Pd9B in R-3 by r²SCAN → volume of the unit cell (hexagonal axes) 429.0 Å³, number of atoms in the cell 30
CsVN2 in Fd-3m by GGA-PBE → volume of the unit cell 588.2 Å³, number of formula units Z 8